Simulation summary

SnIrMg2 (F-43m) / PBE / net magnetic moment: 0.00 μB/formula unit